1. rhombohedral PdAu2Zn2 (space group R-3m), (0001)-plane biaxial strain: -1.5%: DFT (PBEsol) calculated VBM–CBM gap 0.00 eV
2. Sc3OS (space group Cmcm): DFT (r2SCAN) Im ε_inter at ħω = 0.5 eV 29, Im ε_inter at ħω = 0.75 eV 30, Im ε_inter at ħω = 1 eV 28, Im ε_inter at ħω = 1.25 eV 18, Im ε_inter at ħω = 1.5 eV 16, Im ε_inter at ħω = 2 eV 12
3. monoclinic Na2TlFeO4 (space group P2/m): r²SCAN+U convex hull distance ΔE_hull 54 meV/atom, crystallographic density Dx 6.36 g/cm3, heat of formation with spin-orbit effects included -1.476 eV atom⁻¹
4. monoclinic Ba2Sr(BO3)2 (space group C2/m), calculated at 300 K: DFT (r2SCAN) third- to second-order force ratio F3/F2 in percent at classical thermal displacements 14, % of heat-carrying phonon scattering from 4ph processes 13, wave-like tunneling share of κL in percent 14